Simulation summary

- cubic Ra2NiTaO6 (Fm-3m): r²SCAN+U energy above hull 90 meV/atom, states at Fermi level 0.37 per eV per atom, unenhanced Sommerfeld coefficient 8.7 mJ/(mol K²), density 9.44 g/cm³, formation energy with spin-orbit coupling -2.644 eV/atom
- monoclinic ZrNbNiP (P2_1/m): DFT (r2SCAN) energy above hull 54 meV/atom, cohesive energy 5.97 eV/atom, states at Fermi level 0.78 per eV per atom, unenhanced Sommerfeld coefficient 7.36 mJ/(mol K²), density 7.32 g/cm³
- tetragonal ZrMnAs (I4/mmm): DFT (r2SCAN) energy above hull 30 meV/atom, cohesive energy 4.79 eV/atom, states at Fermi level 0.43 per eV per atom, unenhanced Sommerfeld coefficient 3.06 mJ/(mol K²), density 7.20 g/cm³
- orthorhombic TaWMo2 (Immm): DFT (r2SCAN) energy above hull 39 meV/atom, cohesive energy 6.90 eV/atom, states at Fermi level 0.38 per eV per atom, unenhanced Sommerfeld coefficient 3.60 mJ/(mol K²), density 14.26 g/cm³, formation energy with spin-orbit coupling -0.103 eV/atom